{"formula": "Ba₂La₂ZnW₂O₁₂", "sg": "R3̄", "xc": "r2SCAN", "bulk elastic modulus [GPa]": 114}